Calculated properties

Crystal & Space group & Functional & Result \\
\hline
K3Mn2Cl2F5 & I4/mmm & r2SCAN+U shifted to the HSE06 gap & refractive index at 589 nm (across c) 1.55; refractive index at 589 nm (along c) 1.58 \\
C8H24MnN2Se10Sn4 & I-4 & r2SCAN+rVV10 shifted to the HSE06 gap & refractive index at 589 nm (across c) 2.36; refractive index at 589 nm (along c) 2.40 \\
C4H12O14P2Zn & P-1 & r2SCAN+rVV10 shifted to the HSE06 gap & refractive index at 589 nm (at 39° from c) 1.52; refractive index at 589 nm (at 39° from a) 1.57; refractive index at 589 nm (nearly perpendicular to the ac plane) 1.62 \\
SbP5O14 & Pnma & r2SCAN shifted to the HSE06 gap & refractive index at 589 nm (along a) 1.70; refractive index at 589 nm (along b) 1.70; refractive index at 589 nm (along c) 1.71 \\
LiSr2CeSe4 & P2/m & r2SCAN+rVV10 shifted to the HSE06 gap & refractive index at 589 nm (at 47° from a) 2.23; refractive index at 589 nm (along b) 2.26; refractive index at 589 nm (at 28° from c) 2.31 \\
GaRhO3 & Cmc21 & r2SCAN+rVV10 shifted to the HSE06 gap & refractive index at 589 nm (along a) 2.54; refractive index at 589 nm (along b) 2.35; refractive index at 589 nm (along c) 2.50 \\
KErSnCl6 & P312 & r2SCAN+rVV10 shifted to the HSE06 gap & refractive index at 589 nm (across c) 1.88; refractive index at 589 nm (along c) 1.81 \\
HgCdPCl2 & C2/m & r2SCAN+rVV10 shifted to the HSE06 gap & refractive index at 589 nm (at 47° from c) 2.35; refractive index at 589 nm (at 21° from a) 2.51; refractive index at 589 nm (along b) 2.58 \\
Ba2SrNpO6 & P21/c & r2SCAN shifted to the HSE06 gap & refractive index at 589 nm (at 46° from c) 1.96; refractive index at 589 nm (along b) 1.96; refractive index at 589 nm (at 11° from a) 1.97 \\
Na2UTaO6 & P4mm & r2SCAN+U shifted to the HSE06 gap & refractive index at 589 nm (across c) 2.00; refractive index at 589 nm (along c) 2.01 \\
Ba2AsAt & R-3m & r2SCAN+rVV10 shifted to the HSE06 gap & refractive index at 589 nm (across c) 2.86; refractive index at 589 nm (along c) 2.81 \\
Cs2CaMgAs2 & P-4m2 & r2SCAN+rVV10 shifted to the HSE06 gap & refractive index at 589 nm (across c) 2.91; refractive index at 589 nm (along c) 2.82 \\
BaCa2MgTe4 & Cmcm & r2SCAN+rVV10 shifted to the HSE06 gap & refractive index at 589 nm (along a) 2.61; refractive index at 589 nm (along b) 2.62; refractive index at 589 nm (along c) 2.60 \\
KHfSe2F & P21/m & r2SCAN+rVV10 shifted to the HSE06 gap & refractive index at 589 nm (nearly perpendicular to the bc plane) 2.12; refractive index at 589 nm (at 4° from c) 2.47; refractive index at 589 nm (along b) 3.13 \\
CaMg14FeO16 & Pmmm & r2SCAN+U shifted to the HSE06 gap & refractive index at 589 nm (along a) 1.79; refractive index at 589 nm (along b) 1.78; refractive index at 589 nm (along c) 1.77 \\
Li2WSi2O7 & P-1 & r2SCAN+U shifted to the HSE06 gap & refractive index at 589 nm (at 23° from b) 1.78; refractive index at 589 nm (at 55° from c) 1.85; refractive index at 589 nm (at 41° from a) 1.86 \\
CsAg5Te3 & P42/mnm & r2SCAN+rVV10 shifted to the HSE06 gap & refractive index at 589 nm (across c) 3.50; refractive index at 589 nm (along c) 3.29 \\
Cs2NaPu3O12 & R-3m & r2SCAN shifted to the HSE06 gap & refractive index at 589 nm (across c) 2.44; refractive index at 589 nm (along c) 2.07 \\
Ca2PbHgCl8 & P2/m & r2SCAN+rVV10 shifted to the HSE06 gap & refractive index at 589 nm (at 40° from c) 1.87; refractive index at 589 nm (at 40° from a) 1.89; refractive index at 589 nm (along b) 1.93 \\
AuOsBr6 & C2/m & r2SCAN+rVV10 shifted to the HSE06 gap & refractive index at 589 nm (at 26° from b) 2.07; refractive index at 589 nm (at 59° from c) 2.44; refractive index at 589 nm (at 30° from a) 3.44 \\
NaHAt & P-1 & r2SCAN+rVV10 shifted to the HSE06 gap & refractive index at 589 nm (at 11° from a) 1.87; refractive index at 589 nm (at 20° from b) 1.87; refractive index at 589 nm (at 9° from c) 1.92 \\
KTlCdBr6 & P312 & r2SCAN+rVV10 shifted to the HSE06 gap & refractive index at 589 nm (across c) 2.06; refractive index at 589 nm (along c) 2.02 \\
CaBi2Se4 & Cmcm & r2SCAN+rVV10 shifted to the HSE06 gap & refractive index at 589 nm (along a) 5.61; refractive index at 589 nm (along b) 4.83; refractive index at 589 nm (along c) 4.50 \\
K5AuPoO2 & P4/mmm & r2SCAN+rVV10 shifted to the HSE06 gap & refractive index at 589 nm (across c) 1.88; refractive index at 589 nm (along c) 2.06 \\